crystal, space group, system, method, remark, result
C7H4ClFO, P21/c, -, r2SCAN+rVV10, -, mean electron effective mass 8.10 electron masses
Y3Ag4Al4, Immm, -, DFT (r2SCAN), -, resistivity times mean free path along worst axis 42.5 ×10⁻¹⁶ Ω m²
PrLuSe3, Cmcm, on the r2SCAN+rVV10 structure, DD-RSH-CAM, 4f levels left out, theoretical least direct gap 1.73 eV
Na2CsNbO4, I-42m, "-3% biaxial strain in the (001) plane, other dimensions held", DFT-PBEsol, -, lowest optical phonon at the zone centre (negative if imaginary) 92.67 cm⁻¹; mean electronic relative permittivity 3.108; long-wavelength refractive index (mean over directions) 1.763; birefringence (extraordinary less ordinary index) 0.013
a-Te0.8S0.12Ga0.08, -, -, r2SCAN+rVV10, a learned potential made the glass; the alloy has partly unmixed; this method failed its lab check; its conductivities tend to be low, Allen-Feldman thermal conductivity (600 K) 0.139 W/(m K)
BiAuTe, "P2_13, #198", "(0 0 1) facet, 10.3 Å slab", DFT-PBEsol, -, surface energy 0.4 J/m²
monoclinic ScAl3N4(010) [wurtzite (11-20)] on top of monoclinic HfSe3(10-1), -, -, r2SCAN+rVV10, -, work of separation 0.77 J/m²; shortest distance across 2.09 Å; interface dipole -1.27 eV
tetragonal Ga2Te5(100) grown on trigonal CaMg2Sb2(0001), -, -, r2SCAN+rVV10 with HSE06 band edges, -, valence offset (film less substrate) -1.49 eV; conduction offset (film less substrate) -1.17 eV
Gd2GeO5, Pnma, -, DFT (r2SCAN), -, bulk over shear modulus 2.06; longitudinal sound speed 5.80 km/s; transverse sound speed 3.15 km/s; mean sound speed 3.51 km/s; Debye temperature 438 K; minimum lattice thermal conductivity 1.2 W/(m K)
Zr2Rh2Al, Immm, -, DFT (r2SCAN), -, plasma frequency 4.23 eV; rms Fermi velocity 4.00 ×10⁵ m/s; resistivity times mean free path 12.5 ×10⁻¹⁶ Ω m²; lowest plasma frequency 3.15 eV; highest plasma frequency 5.17 eV; resistivity times mean free path along best axis 9.27 ×10⁻¹⁶ Ω m²
CaSn3S4, Pm, -, r2SCAN+rVV10, -, elastic constant (C44) 10.2 GPa; elastic constant (C55) 10.9 GPa; elastic constant (C66) 49.8 GPa; elastic constant (C15) -0.8 GPa; elastic constant (C25) 2.0 GPa; elastic constant (C35) 5.7 GPa
LaCu2As2O4Te2, C2/m, -, DFT (r2SCAN), -, quadrupole coupling size (Cu) 6.84 MHz; highest NQR line (Cu) 3.88 MHz; field gradient Vzz (As) -26.3 ×10²¹ V/m²; field gradient's asymmetry (As) 0.63; quadrupole coupling size (As) 198 MHz; highest NQR line (As) 105 MHz
Rh2TiHfSb2, "Pm, #6", -, DFT (r2SCAN), -, volume 20 Å³ per atom
SnZrS2, "R-3m, #166", -, DFT (r2SCAN), -, unscreened plasma energy of free electrons 5.05 eV; least unscreened plasma energy over polarisations 3.49 eV; lowest plasmon 8.36 eV; plasmonic quality −ε1/ε2 at 633 nm 0.27; sunlight absorbed by an opaque piece 47 %
Ni2VTe6, "C2/m, #12", -, hybrid DFT (HSE06), -, density of states within about 0.2 eV of the Fermi level 0.191 states/eV per atom; spin polarisation near the Fermi level 12.01 %; largest spin moment on one atom 2.051 μB
Ni3Ca2, "Cmce, #64", -, DFT (r2SCAN), -, width of hyperbolic range 0.00 eV; mean interband ε2 from 800 to 2500 nm 31
molybdenum dinitride, "P6_3/mmc, #194", "v_Mo, chemical potentials set by the host's decomposition products", r2SCAN with HSE06 band edges, further charges may be stable, formation energy with Fermi level at valence band top (charge -1) 5.88 eV; formation energy with Fermi level at valence band top (charge -2) 6.71 eV; formation energy with Fermi level at valence band top (charge -3) 7.86 eV; formation energy with Fermi level at valence band top (charge -4) 9.32 eV; formation energy with Fermi level at valence band top (charge -5) 11.77 eV
Sc2Ga2Sn, P4/mbm, -, DFT (r2SCAN), -, states at the Fermi level per eV per atom of its element (Sc 3d) 0.59; states at the Fermi level per eV per atom of its element (Ga 4s) 0.015; states at the Fermi level per eV per atom of its element (Ga 4p) 0.13; states at the Fermi level per eV per atom of its element (Sn 5s) 0.039; states at the Fermi level per eV per atom of its element (Sn 5p) 0.12
Ga3O7As, "R3m, #160", -, DFT (r2SCAN), -, powder d 0.43 pm/V; largest d with pump and harmonic polarised alike 0.68 pm/V; Miller ratio 0.029 pm/V
Ga3Sr2Si2, "C2/m, #12", -, DFT (r2SCAN), -, interband ε2 (0.5 eV) 31; interband ε2 (0.75 eV) 20; interband ε2 (1 eV) 20; interband ε2 (1.25 eV) 16; interband ε2 (1.5 eV) 18; interband ε2 (2 eV) 18
C14H9LaN2O10, "P-1, #2", -, r2SCAN+rVV10, -, elastic constant (C11) 26.0 GPa; elastic constant (C12) 25.8 GPa; elastic constant (C13) 27.7 GPa; elastic constant (C22) 89.4 GPa; elastic constant (C23) 37.2 GPa; elastic constant (C33) 93.8 GPa
UAc3S7, "Cmcm, #63", -, r2SCAN+rVV10, -, theoretical least direct gap 1.31 eV; theoretical band gap with spin-orbit coupling 1.03 eV
I4/mmm TiAl3(001) on Fm-3m MgO(100), -, -, r2SCAN+rVV10, -, shortest distance across 1.99 Å; interface dipole 2.01 eV
cubic LaAlO3(110) grown on tetragonal Ga2AsP(100) [zincblende (110)], -, -, r2SCAN+rVV10 with HSE06 band edges, -, valence offset (film less substrate) -3.82 eV; conduction offset (film less substrate) -0.71 eV